ZrTi3O8 [No. 115]
functional: PBE
cell volume: 126.2 Å³
number of formula units Z: 1

Ga2AuBaSi [No. 107]
functional: HSE06
unit cell volume: 220.3 Å³
number of atoms in the cell: 10